First-principles data

Formula, Space group, Method, dE_g/dP [meV/GPa], Computed volume deformation potential of the band gap aV [eV], Computed aV (lowest direct gap) [eV], "Relative change in magnetic moment per unit volumetric strain, (dM/M)/(dV/V)", Incompressibility K [GPa]
C12H12CoN10O2, Aea2, r²SCAN+rVV10, -71.0, 1.69, 1.55, -0.11, 23.7